Simulation summary

r2SCAN run on tetragonal F9Li5Mg2O2Sr2 in P4mm, #99 finished: bulk modulus B0 = 84 GPa
r2SCAN run on Y4Rh7Ge6 in Im-3m finished: bulk modulus B0 = 144 GPa
r2SCAN run on orthorhombic AlAs2BaLi in Fddd, #70 finished: bulk modulus B0 = 44 GPa
r2SCAN run on BaAgAu2Zn2 in P-3m1 finished: bulk modulus B0 = 66 GPa
r2SCAN run on HfGe2 in Fddd finished: bulk modulus B0 = 123 GPa
r2SCAN run on monoclinic Ca2O6RhSb in P2_1/c, #14 finished: bulk modulus B0 = 174 GPa
r2SCAN run on tetragonal NiV in P4/mmm, #123 finished: bulk modulus B0 = 225 GPa
r2SCAN run on hexagonal P2SiZr6 in P-62m, #189 finished: bulk modulus B0 = 140 GPa
MACE-MPA-0+D3(BJ) (machine-learned potential) run on triclinic As4O7Se in P-1, #2 finished: bulk modulus B0 = 23 GPa
HSE06 run on tetragonal AlPd6Te in P4/mmm, #123 finished: bulk modulus B0 = 160 GPa
r2SCAN+rVV10 run on Ta3SiTe6 in Pnma finished: bulk modulus B0 = 41 GPa
r2SCAN run on V4Si2C in Pbam finished: bulk modulus B0 = 207 GPa